DFT results

Calculations on N on O's site next to interstitial Cu in alpha-Al2O3 (R-3c) with HSE06 yield a metastable (+4/+3) defect level above the top of the valence band of 0.08 eV and a metastable (+4/+3) defect level below the bottom of the conduction band of 8.02 eV.
Calculations on the nitrogen-fluorine pair (NO–FO) in cassiterite (SnO$_{2}$) with HSE06 (remark: F_O–N_O(+5) may not be converged; the host may rearrange around F_O–N_O(+5)) yield a metastable (+5/+4) defect level above the top of the valence band of 0.82 eV and a metastable (+5/+4) defect level below the bottom of the conduction band of 2.02 eV.
Calculations on Al on Zr's site next to N on O's site in monoclinic ZrO2 (P21/c) with HSE06 (remark: Al_Zr–N_O(+6) has rearranged away from the named sites; Al_Zr–N_O(+6) may not be converged) yield a metastable (+6/+5) defect level above the top of the valence band of 1.12 eV and a metastable (+6/+5) defect level below the bottom of the conduction band of 4.09 eV.
Calculations on fluorine replacing oxygen (FO) in bixbyite Y$_{2}$O$_{3}$ with r²SCAN yield a metastable (+1/0) defect level above the top of the valence band of 4.30 eV and a metastable (0/−1) defect level above the top of the valence band of 4.33 eV.
With PBE0, we obtain for the vacancy-titanium pair (VO–TiHf) in o-HfO$_{2}$ (Pca2$_{1}$) a metastable (+1/0) defect level above the top of the valence band of 4.61 eV, a metastable (0/−1) defect level above the top of the valence band of 4.60 eV, a metastable (−2/−3) defect level above the top of the valence band of 6.02 eV and a metastable (−3/−4) defect level above the top of the valence band of 5.99 eV.
Calculations on the nitrogen-aluminum pair (NO–AlLa) in hexagonal La$_{2}$O$_{3}$ with HSE06 (remark: the host may rearrange around Al_La–N_O(+7); Al_La–N_O(+7) may not be converged) yield a metastable (+7/+6) defect level above the top of the valence band of 0.95 eV and a metastable (+7/+6) defect level below the bottom of the conduction band of 4.35 eV.
With HSE06, we obtain for the vacancy-nitrogen pair (VO–NO) in beta-Ga$_{2}$O$_{3}$ a metastable (+1/0) defect level above the top of the valence band of 3.53 eV, a metastable (+1/0) defect level below the bottom of the conduction band of 0.65 eV, a metastable (0/−1) defect level above the top of the valence band of 2.87 eV and a metastable (0/−1) defect level below the bottom of the conduction band of 1.32 eV.
Calculations on the vacancy-hafnium pair (VZn–HfIn) in InGaZnO$_{4}$ (P2/m) (an ordered alloy) with PBE0 (remark: the host may rearrange around Hf_In–v_Zn(+1)) yield a metastable (+1/0) defect level above the top of the valence band of 1.23 eV.
Calculations on the fluorine-germanium pair (F$_{\mathrm{i}}$–Ge$_{\mathrm{Si}}$) in Si-I with HSE06 yield a metastable (0/−1) defect level above the top of the valence band of 0.37 eV and a metastable (0/−1) defect level below the bottom of the conduction band of 0.77 eV.
With HSE06, we obtain for the phosphorus-beryllium pair (PN–BeGa) in alpha-GaN (remark: Be_Ga–P_N(+5) can rearrange into a lower defect; Be_Ga–P_N(+5) has rearranged away from the named sites; Be_Ga–P_N(+5) may not be converged; Be_Ga–P_N can rearrange into a lower defect) a metastable (+5/+4) defect level above the top of the valence band of 0.69 eV and a metastable (+5/+4) defect level below the bottom of the conduction band of 2.51 eV.
With r²SCAN, we obtain for Al on Si's site next to a vacancy of N in Si2N2O (Cmc21) (remark: Al_Si–v_N can rearrange into a lower defect) a metastable (+1/0) defect level above the top of the valence band of -0.02 eV.
With r²SCAN, we obtain for Al on Si's site next to F on O's site in alpha-quartz SiO2 (P3221) a metastable (0/−1) defect level above the top of the valence band of 6.40 eV and a metastable (−1/−2) defect level above the top of the valence band of 5.29 eV.
With HSE06, we obtain for the vacancy-fluorine pair (VIn–FO) in bixbyite In$_{2}$O$_{3}$ (remark: the host may rearrange around F_O–v_In(+1)) a metastable (+1/0) defect level above the top of the valence band of 1.87 eV and a metastable (+1/0) defect level below the bottom of the conduction band of 0.73 eV.
Calculations on the germanium-gallium pair (GeAl–GaAl) in 2H-AlN with r²SCAN yield a metastable (+1/0) defect level above the top of the valence band of 4.55 eV and a metastable (0/−1) defect level above the top of the valence band of 3.77 eV.
Calculations on N on O's site in anatase TiO2 (I41/amd) with HSE06 yield a metastable (0/−1) defect level above the top of the valence band of 1.68 eV and a metastable (0/−1) defect level below the bottom of the conduction band of 1.97 eV.